cristobalite-type BPO4 (space group I-4) by HSE => volume of the conventional unit cell 128.0 Å³, number of formula units Z 2
Co2PtPdSi2 (space group P4mm) by r²SCAN => unit cell volume 75.23 Å³, number of formula units Z 1
monoclinic cesium sodium lithium iodide (Cs2NaLi2I5) (space group C2/m) by r2SCAN+rVV10 => unit cell volume (20 atoms) 779.6 Å³
In2SiTe5 (space group P21/c) by r2SCAN+rVV10 => unit-cell volume 1119 Å³, number of atoms in the cell 32
orthorhombic Mg2HgZnSeTe3 (space group Pmm2) by LDA => unit cell volume 235.5 Å³, number of atoms in the cell 8
RbTl4F5 (space group I4/mmm) by HSEsol => unit cell volume (Z = 2) 435.4 Å³
orthorhombic magnesium phosphide (MgP2) (space group Pna21) by r²SCAN => unit cell volume (Z = 4) 276.4 Å³
tetragonal hafnium tungsten telluride (HfWTe8) (space group P422) by GGA-PBEsol => unit cell volume (10 atoms) 287.7 Å³, volume per atom 28.77 Å³
CrSeBr (space group Pmmn) by LDA => volume of the unit cell 132.0 Å³, number of formula units Z 2
orthorhombic InAl2AsSb2 (space group Imm2) by GGA-PBEsol => unit cell volume 343.5 Å³, number of atoms in the cell 12
monoclinic Ag2Ga2SSe3 (space group C2) by PET-OMat-S (machine-learned potential) => unit-cell volume 396.7 Å³, number of atoms in the cell 16
tetragonal AgAuCu2Sn8 intermetallic (space group I4/mmm) by r²SCAN => unit cell volume 572.2 Å³, number of atoms in the cell 24
Cd2SeTe (space group P-6m2) by revPBE => volume of the unit cell 108.5 Å³, number of atoms in the cell 4
tetragonal AlPt intermetallic (space group P4/mmm) by SCAN+rVV10 => cell volume V 27.76 Å³, number of atoms in the cell 2
double perovskite tricalcium tungstate by revPBE+D3 => conventional cell volume 257.4 Å³, number of atoms in the cell 20
monoclinic magnesium metasilicate (space group C2/m) by PET-MAD-S 1.6 (machine-learned potential) => conventional cell volume (20 atoms) 199.2 Å³